We ran r2SCAN+rVV10 shifted to the HSE06 gap on NaGa2Br3 (I4/mmm) and found that its computed absorption edge offset above E_g is 0.01 eV, its photon energy at which the direct absorption coefficient reaches 10 μm⁻¹ is 3.04 eV, its direct-transition absorption coefficient α(589 nm) is 0.00 per μm and its theoretical maximum power conversion efficiency of a 0.5 μm thick solar cell from direct absorption is 14.5 %.
When NbTiLa2N5 (Cmc2_1) is calculated with r2SCAN shifted to the HSE06 gap, the computed absorption edge offset above E_g is 0.43 eV, the photon energy at which the direct absorption coefficient reaches 10 μm⁻¹ is 2.55 eV, the direct-transition absorption coefficient α(589 nm) is 5.1 per μm and the theoretical maximum power conversion efficiency of a 0.5 μm thick solar cell from direct absorption is 20.3 %.
When BiLuO4 (I4_1/a) is calculated with r2SCAN shifted to the HSE06 gap, the computed absorption edge offset above E_g is 0.09 eV, the photon energy at which the direct absorption coefficient reaches 10 μm⁻¹ is 2.86 eV, the direct-transition absorption coefficient α(589 nm) is 0.00 per μm and the theoretical maximum power conversion efficiency of a 0.5 μm thick solar cell from direct absorption is 15.0 %.
When Cr2Ag2O7 (P-1) is calculated with r2SCAN shifted to the HSE06 gap, the computed absorption edge offset above E_g is 0.05 eV, the photon energy at which the direct absorption coefficient reaches 10 μm⁻¹ is 2.62 eV, the direct-transition absorption coefficient α(589 nm) is 0.00 per μm and the theoretical maximum power conversion efficiency of a 0.5 μm thick solar cell from direct absorption is 12.3 %.
When CdZnS2 (Pmc21) is calculated with r2SCAN shifted to the HSE06 gap, the computed absorption edge offset above E_g is 0.08 eV, the photon energy at which the direct absorption coefficient reaches 10 μm⁻¹ is 3.99 eV, the direct-transition absorption coefficient α(589 nm) is 0.00 per μm and the theoretical maximum power conversion efficiency of a 0.5 μm thick solar cell from direct absorption is 8.8 %.
When V3O5 (P2/c) is calculated with r2SCAN+U shifted to the HSE06 gap, the computed absorption edge offset above E_g is 0.19 eV, the photon energy at which the direct absorption coefficient reaches 10 μm⁻¹ is 2.00 eV, the direct-transition absorption coefficient α(589 nm) is 17 per μm and the theoretical maximum power conversion efficiency of a 0.5 μm thick solar cell from direct absorption is 22.8 %.
When C30H30HgN4 (P-1) is calculated with r2SCAN+rVV10 shifted to the HSE06 gap, the computed absorption edge offset above E_g is 0.05 eV, the photon energy at which the direct absorption coefficient reaches 10 μm⁻¹ is 2.62 eV, the direct-transition absorption coefficient α(589 nm) is 0.00 per μm and the theoretical maximum power conversion efficiency of a 0.5 μm thick solar cell from direct absorption is 10.6 %.
When LiAs (P2_1/c) is calculated with r2SCAN shifted to the HSE06 gap, the computed absorption edge offset above E_g is 0.49 eV, the photon energy at which the direct absorption coefficient reaches 10 μm⁻¹ is 1.77 eV, the direct-transition absorption coefficient α(589 nm) is 25 per μm and the theoretical maximum power conversion efficiency of a 0.5 μm thick solar cell from direct absorption is 19.7 %.
We ran r2SCAN+U shifted to the HSE06 gap on NiCrP2O8 (P1) and found that its computed absorption edge offset above E_g is 0.03 eV, its photon energy at which the direct absorption coefficient reaches 10 μm⁻¹ is 1.17 eV, its direct-transition absorption coefficient α(589 nm) is 16 per μm and its theoretical maximum power conversion efficiency of a 0.5 μm thick solar cell from direct absorption is 30.0 %.
We ran r2SCAN+U shifted to the HSE06 gap on V2CrO4 (I4_1/a) and found that its computed absorption edge offset above E_g is 0.32 eV, its photon energy at which the direct absorption coefficient reaches 10 μm⁻¹ is 2.25 eV, its direct-transition absorption coefficient α(589 nm) is 0.00 per μm and its theoretical maximum power conversion efficiency of a 0.5 μm thick solar cell from direct absorption is 15.7 %.
We ran r2SCAN shifted to the HSE06 gap on CeNpS4 (P4/mmm) and found that its computed absorption edge offset above E_g is 0.15 eV, its photon energy at which the direct absorption coefficient reaches 10 μm⁻¹ is 1.97 eV, its direct-transition absorption coefficient α(589 nm) is 25 per μm and its theoretical maximum power conversion efficiency of a 0.5 μm thick solar cell from direct absorption is 25.0 %.
We ran r2SCAN+U shifted to the HSE06 gap on Ni2MnTi3(PO4)6 (R3) and found that its computed absorption edge offset above E_g is 0.15 eV, its photon energy at which the direct absorption coefficient reaches 10 μm⁻¹ is 2.84 eV, its direct-transition absorption coefficient α(589 nm) is 0.00 per μm and its theoretical maximum power conversion efficiency of a 0.5 μm thick solar cell from direct absorption is 10.3 %.
We ran r2SCAN+rVV10 shifted to the HSE06 gap on SnPb4Se5 (R-3m) and found that its computed absorption edge offset above E_g is 0.17 eV, its photon energy at which the direct absorption coefficient reaches 10 μm⁻¹ is 1.49 eV, its direct-transition absorption coefficient α(589 nm) is 33 per μm and its theoretical maximum power conversion efficiency of a 0.5 μm thick solar cell from direct absorption is 12.0 %.
We ran r2SCAN+rVV10 shifted to the HSE06 gap on MgBiSe2I (C2/m) and found that its computed absorption edge offset above E_g is 0.05 eV, its photon energy at which the direct absorption coefficient reaches 10 μm⁻¹ is 2.85 eV, its direct-transition absorption coefficient α(589 nm) is 0.00 per μm and its theoretical maximum power conversion efficiency of a 0.5 μm thick solar cell from direct absorption is 13.9 %.
When CuPtCsH6 (P312) is calculated with r2SCAN shifted to the HSE06 gap, the computed absorption edge offset above E_g is 0.39 eV, the photon energy at which the direct absorption coefficient reaches 10 μm⁻¹ is 2.84 eV, the direct-transition absorption coefficient α(589 nm) is 0.00 per μm and the theoretical maximum power conversion efficiency of a 0.5 μm thick solar cell from direct absorption is 5.9 %.
We ran r2SCAN+rVV10 shifted to the HSE06 gap on CeRb2S2Cl2 (I4/mmm) and found that its computed absorption edge offset above E_g is 0.12 eV, its photon energy at which the direct absorption coefficient reaches 10 μm⁻¹ is 2.76 eV, its direct-transition absorption coefficient α(589 nm) is 5.4 per μm and its theoretical maximum power conversion efficiency of a 0.5 μm thick solar cell from direct absorption is 28.9 %.
When NbCrF6 (P-1) is calculated with r2SCAN+U shifted to the HSE06 gap, the computed absorption edge offset above E_g is 0.08 eV, the direct-transition absorption coefficient α(589 nm) is 0.00 per μm and the theoretical maximum power conversion efficiency of a 0.5 μm thick solar cell from direct absorption is 9.9 %.
When C17H12F4O (P-1) is calculated with r2SCAN+rVV10 shifted to the HSE06 gap, the computed absorption edge offset above E_g is 0.05 eV, the photon energy at which the direct absorption coefficient reaches 10 μm⁻¹ is 3.52 eV, the direct-transition absorption coefficient α(589 nm) is 0.00 per μm and the theoretical maximum power conversion efficiency of a 0.5 μm thick solar cell from direct absorption is 1.2 %.
When IrNaCs3O4 (C2/c) is calculated with r2SCAN shifted to the HSE06 gap, the computed absorption edge offset above E_g is 0.04 eV, the photon energy at which the direct absorption coefficient reaches 10 μm⁻¹ is 4.01 eV, the direct-transition absorption coefficient α(589 nm) is 0.00 per μm and the theoretical maximum power conversion efficiency of a 0.5 μm thick solar cell from direct absorption is 6.5 %.
When Cd2RbCs3Ge2 (Pm) is calculated with r2SCAN shifted to the HSE06 gap, the computed absorption edge offset above E_g is 0.11 eV, the photon energy at which the direct absorption coefficient reaches 10 μm⁻¹ is 1.56 eV, the direct-transition absorption coefficient α(589 nm) is 36 per μm and the theoretical maximum power conversion efficiency of a 0.5 μm thick solar cell from direct absorption is 17.2 %.
When Cs3K2CuSb2 (R-3m) is calculated with r2SCAN+rVV10 shifted to the HSE06 gap, the computed absorption edge offset above E_g is 0.27 eV, the photon energy at which the direct absorption coefficient reaches 10 μm⁻¹ is 2.54 eV, the direct-transition absorption coefficient α(589 nm) is 0.00 per μm and the theoretical maximum power conversion efficiency of a 0.5 μm thick solar cell from direct absorption is 16.3 %.
We ran r2SCAN+rVV10 shifted to the HSE06 gap on PuAgFrS3 (Cmcm) and found that its computed absorption edge offset above E_g is 0.29 eV, its photon energy at which the direct absorption coefficient reaches 10 μm⁻¹ is 1.77 eV and its theoretical maximum power conversion efficiency of a 0.5 μm thick solar cell from direct absorption is 23.8 %.
When Ge3SiTe4 (Pmn2_1) is calculated with r2SCAN+rVV10 shifted to the HSE06 gap, the computed absorption edge offset above E_g is 0.07 eV, the photon energy at which the direct absorption coefficient reaches 10 μm⁻¹ is 0.74 eV, the direct-transition absorption coefficient α(589 nm) is 120 per μm and the theoretical maximum power conversion efficiency of a 0.5 μm thick solar cell from direct absorption is 13.6 %.
When In2AgLiS4 (I-42m) is calculated with r2SCAN shifted to the HSE06 gap, the computed absorption edge offset above E_g is 0.05 eV, the photon energy at which the direct absorption coefficient reaches 10 μm⁻¹ is 3.41 eV, the direct-transition absorption coefficient α(589 nm) is 0.00 per μm and the theoretical maximum power conversion efficiency of a 0.5 μm thick solar cell from direct absorption is 18.0 %.